Within PBEsol, InTh [Cmcm, orthorhombic] is found to have a unit-cell volume of 438.9 Å³, a number of formula units Z of 8 and a volume per atom of 27.43 Å³.

Within r2SCAN+U, monoclinic trirutile Ta2CrO6 is found to have a unit-cell volume of 209.2 Å³ and a number of atoms in the cell of 18.

Within GFN1-xTB (tight binding), Nb9V [P4/mmm, tetragonal] is found to have a unit-cell volume (10 atoms) of 178.3 Å³.

Within SevenNet-0 (machine-learned potential), Mg4CdZnO6 [P-3m1] is found to have a unit-cell volume of 124.6 Å³ and a number of atoms in the cell of 12.

Within PBE, IrOTe [P3m1, trigonal] is found to have a unit-cell volume (3 atoms) of 53.74 Å³.

Within r2SCAN+rVV10, Mg4SnO5 [R-3m] is found to have a unit-cell volume (hexagonal axes, 30 atoms) of 323.1 Å³.

Within PET-OMat-S (machine-learned potential), GaAlIn4P3As3 [Cm, monoclinic] is found to have a unit-cell volume of 623.4 Å³, a number of formula units Z of 2 and a volume per atom of 25.98 Å³.

Within PBEsol, Ga3AlGeO8 [Cm, monoclinic] is found to have a unit-cell volume of 276.4 Å³ and a number of formula units Z of 2.

Within PET-MAD-S 1.6+D3(BJ) (machine-learned potential), HgBeS2 [I-42d, tetragonal] is found to have a unit-cell volume of 302.0 Å³, a number of formula units Z of 4 and a volume per atom of 18.87 Å³.

Pt7Sb [Fm-3m, cubic] was studied in GFN1-xTB (tight binding), where its unit-cell volume (Z = 4) equals 507.1 Å³.

Within PBEsol, sphalerite-type cadmium telluride is found to have a unit-cell volume of 274.8 Å³ and a number of formula units Z of 4.

Within r2SCAN, NbYTlO2 [P1, triclinic] is found to have a unit-cell volume (Z = 16) of 1450 Å³ and a volume per atom of 18.12 Å³.